DFT results

## triclinic PtC₆N₄H₁₂Cl₂ (#2)
r2SCAN+rVV10 results
shortest C–H bond length: 1.09 Å
shortest C–N bond length: 1.16 Å
shortest Pt–N bond length: 1.94 Å
shortest Pt–Cl bond length: 2.31 Å

## rhombohedral Mn₃Na₃NiS₈ (#166)
r2SCAN meta-GGA results
product of resistivity and electron mean free path along the least favourable axis: 118 ×10⁻¹⁶ Ω m²
spin polarization P of the electric current: 13 %

## Y6CoS5 (C2/m)
HSE06 hybrid DFT results
calculated band-gap energy: 0.0 eV

## rock-salt lanthanum phosphide (#225)
r2SCAN+rVV10 results
stiffness matrix element C11: 177 GPa
stiffness matrix element C12: 28.9 GPa
stiffness matrix element C44: 36.6 GPa

## orthorhombic Ca₄MgN₆Si₂ (#70), antisite calcium on the magnesium sublattice (CaMg), growth conditions giving the lowest defect formation energy
r2SCAN with HSE06 band edges results
formation energy (charge -1, Fermi level at VBM): 4.23 eV
formation energy (charge -2, Fermi level at VBM): 8.14 eV
formation energy (charge -3, Fermi level at VBM): 12.40 eV

## orthorhombic Sr₃Zn₈ (#71)
r2SCAN meta-GGA results
L*: 88
a* coordinate in CIELAB color space: 1
color parameter b*: 5
CIELAB chroma C*: 5

## orthorhombic Ge₂Pd₄Sc₃Si₂ (#71)
r2SCAN meta-GGA results
volume-normalised absorption cross-section of a small spherical particle in water over 400–700 nm: 13 μm²/μm³
volume-normalised absorption cross-section of a small spherical particle in water over 700–1350 nm: 4.5 μm²/μm³

## K2ScPaS4 (P2/m)
r2SCAN meta-GGA results
formation energy from the elements: -1.9 eV per atom

## tetragonal Hf₂OTi₂ (#123), +2% [110] uniaxial strain
r2SCAN meta-GGA results
unit-cell parameter a: 4.298 Å
unit-cell edge length c: 4.407 Å
mass density: 9.564 g/cm3
mean nearest-neighbor separation: 2.331 Å
shortest Ti nearest-neighbour distance: 2.149 Å
distance from titanium to the furthest atom in its first coordination sphere: 2.149 Å

## Sr2AuAl (Amm2)
r2SCAN+SOC results
volume: 32 Å^3/atom

## orthorhombic Rb₃S₂Se₂Ta (#42)
LAK results
CBM effective mass: 1.06 m₀

## monoclinic Ag₂Bi₂CuFr₃ (#12)
DSH results
calculated band-gap energy: 1.4 eV

## rhombohedral Na₃Te₄V (#160)
DFT-LDA results
remark: doubtful: the gap is so narrow that the bands may be crossed or inverted
calculated band-gap energy: 0.1 eV

## amorphous SiCaON (29 at.% Si, 11.3 at.% Ca, 40.6 at.% O and 19.1 at.% N)
r2SCAN+rVV10 results
remark: a learned potential made the glass
harmonic cV at 100 K: 0.254 J g⁻¹ K⁻¹
harmonic cV at 150 K: 0.404 J g⁻¹ K⁻¹
harmonic cV at 200 K: 0.528 J g⁻¹ K⁻¹
harmonic cV at 250 K: 0.631 J g⁻¹ K⁻¹
harmonic cV at 300 K: 0.715 J g⁻¹ K⁻¹
harmonic cV at 400 K: 0.840 J g⁻¹ K⁻¹

## tetragonal Br₆CaSr₂ (#136)
r2SCAN+rVV10 results
in-plane (ab) hole effective mass: 1.9 m₀
hole effective mass along [001]: 2.4 m₀

## Ag2VO2(PO4) (C2/m)
r2SCAN meta-GGA results
average Bader volume per Ag atom: 18.0 Å3
average Bader volume per V atom: 6.6 Å3
average Bader volume per P atom: 2.7 Å3
average Bader volume per O atom: 12.8 Å3